## TlPbBr2Cl in Cmcm, no. 63
r²SCAN+rVV10 results
V_zz(Tl): -0.95 ×10²¹ V/m²
Tl-site field-gradient asymmetry parameter: 0.48
V_zz(Pb): 5.70 ×10²¹ V/m²
Pb-site field-gradient asymmetry parameter: 0.46
V_zz(Br): -11.4 ×10²¹ V/m²
Br-site field-gradient asymmetry parameter: 0.12

## Y2Ni2Ga in Immm, no. 71
DFT (r2SCAN) results
V_zz(Ga): 4.67 ×10²¹ V/m²
Ga-site field-gradient asymmetry parameter: 0.81
Ga quadrupolar coupling constant C_Q (absolute value): 19.3 MHz
frequency of the uppermost Ga NQR line: 10.7 MHz

## V2CoIr2CuAl2 in P-4m2, no. 115
DFT (r2SCAN) results
V_zz(V): -0.47 ×10²¹ V/m²
V-site field-gradient asymmetry parameter: 0.90
V quadrupolar coupling constant C_Q (absolute value): 0.588 MHz
frequency of the uppermost V NQR line: 0.115 MHz
V_zz(Co): 0.02 ×10²¹ V/m²
V_zz(Cu): -0.18 ×10²¹ V/m²

## HfCoRhPt in Pmmm, no. 47
DFT (r2SCAN) results
V_zz(Co): 3.62 ×10²¹ V/m²
Co-site field-gradient asymmetry parameter: 0.29

## K2MoBr4F2 in Fmmm, no. 69
r²SCAN+U+rVV10 results
V_zz(K): 0.49 ×10²¹ V/m²
K-site field-gradient asymmetry parameter: 0.34
K quadrupolar coupling constant C_Q (absolute value): 0.720 MHz
frequency of the uppermost K NQR line: 0.367 MHz
V_zz(Mo): 18.4 ×10²¹ V/m²
Mo-site field-gradient asymmetry parameter: 0.07

## Pt3Bi2S2 in C2/m, no. 12
DFT (r2SCAN) results
V_zz(S): -3.42 ×10²¹ V/m²
S-site field-gradient asymmetry parameter: 0.35
S quadrupolar coupling constant C_Q (absolute value): 5.74 MHz
frequency of the uppermost S NQR line: 2.93 MHz

## Sr5Ag2Ga in I4/mcm, no. 140
DFT (r2SCAN) results
V_zz(Ag): -5.31 ×10²¹ V/m²
Ag-site field-gradient asymmetry parameter: 0.62

## V2Pd6Cu in Fmmm, no. 69
DFT (r2SCAN) results
V_zz(V): 1.37 ×10²¹ V/m²
V-site field-gradient asymmetry parameter: 0.22
V quadrupolar coupling constant C_Q (absolute value): 1.72 MHz
frequency of the uppermost V NQR line: 0.367 MHz
V_zz(Cu): -2.31 ×10²¹ V/m²
Cu-site field-gradient asymmetry parameter: 0.25

## LiAgTiF6 in P-31c, no. 163
DFT (r2SCAN) results
V_zz(Li): -0.031 ×10²¹ V/m²
Li-site field-gradient asymmetry parameter: 0.00
Li quadrupolar coupling constant C_Q (absolute value): 0.030 MHz
frequency of the uppermost Li NQR line: 0.015 MHz
V_zz(Ag): -1.11 ×10²¹ V/m²
Ag-site field-gradient asymmetry parameter: 0.00

## Y2CuPdO6 in P2_1/c, no. 14
r²SCAN+U results
V_zz(Y): -7.88 ×10²¹ V/m²
Y-site field-gradient asymmetry parameter: 0.30
V_zz(Cu): 19.8 ×10²¹ V/m²
Cu-site field-gradient asymmetry parameter: 0.19
Cu quadrupolar coupling constant C_Q (absolute value): 105 MHz
frequency of the uppermost Cu NQR line: 53.0 MHz

## LaNi2Sb2 in C2/m
DFT (r2SCAN) results
V_zz(La): -5.07 ×10²¹ V/m²
La-site field-gradient asymmetry parameter: 0.17
La quadrupolar coupling constant C_Q (absolute value): 25.2 MHz
frequency of the uppermost La NQR line: 5.39 MHz
V_zz(Ni): 1.56 ×10²¹ V/m²
Ni-site field-gradient asymmetry parameter: 0.82

## Ba2Sn2As2P in C2/m, no. 12
r²SCAN+rVV10 results
V_zz(Ba): -4.84 ×10²¹ V/m²
Ba-site field-gradient asymmetry parameter: 0.61
Ba quadrupolar coupling constant C_Q (absolute value): 27.6 MHz
frequency of the uppermost Ba NQR line: 14.6 MHz
V_zz(Sn): 4.93 ×10²¹ V/m²
Sn-site field-gradient asymmetry parameter: 0.52